We ran r²SCAN on ZrGeSi (C2/c) and found that its electrical resistivity due to phonon scattering at room temperature in the direction of highest conductivity, calculated with r²SCAN is 13.65 micro-ohm cm, its maximum-to-minimum directional resistivity ratio from the r²SCAN functional is 1.23, its Ziman resistivity ρ_e-ph at T = 77 K (r²SCAN) is 1.90 micro-ohm cm, its temperature coefficient of the phonon-limited resistivity at room temperature in r2SCAN is 0.377 % per K, its electron transport lifetime τ_tr at room temperature (Drude model, r2SCAN) is 10.4 fs and its Drude plasma frequency calculated with r2SCAN is 5.52 eV.
When MgZr₃N₄ (Pm-3m) is calculated with r²SCAN, the electrical resistivity due to phonon scattering at room temperature in the direction of highest conductivity, calculated with r²SCAN is 16.82 micro-ohm cm, the maximum-to-minimum directional resistivity ratio from the r²SCAN functional is 1.00, the Ziman resistivity ρ_e-ph at T = 77 K (r²SCAN) is 1.33 micro-ohm cm, the temperature coefficient of the phonon-limited resistivity at room temperature in r2SCAN is 0.447 % per K, the electron transport lifetime τ_tr at room temperature (Drude model, r2SCAN) is 7.3 fs and the Drude plasma frequency calculated with r2SCAN is 6.32 eV.
When ScCuBe₄ (Cmmm) is calculated with r²SCAN, the electrical resistivity due to phonon scattering at room temperature in the direction of highest conductivity, calculated with r²SCAN is 9.62 micro-ohm cm, the maximum-to-minimum directional resistivity ratio from the r²SCAN functional is 1.27, the Ziman resistivity ρ_e-ph at T = 77 K (r²SCAN) is 0.80 micro-ohm cm, the temperature coefficient of the phonon-limited resistivity at room temperature in r2SCAN is 0.464 % per K, the electron transport lifetime τ_tr at room temperature (Drude model, r2SCAN) is 14.3 fs and the Drude plasma frequency calculated with r2SCAN is 5.62 eV.
We ran r²SCAN on NaC₆ (P6/mmm) and found that its electrical resistivity due to phonon scattering at room temperature in the direction of highest conductivity, calculated with r²SCAN is 6.27 micro-ohm cm, its maximum-to-minimum directional resistivity ratio from the r²SCAN functional is 18.71, its Ziman resistivity ρ_e-ph at T = 77 K (r²SCAN) is 0.45 micro-ohm cm, its temperature coefficient of the phonon-limited resistivity at room temperature in r2SCAN is 0.573 % per K, its electron transport lifetime τ_tr at room temperature (Drude model, r2SCAN) is 17.8 fs and its Drude plasma frequency calculated with r2SCAN is 5.48 eV.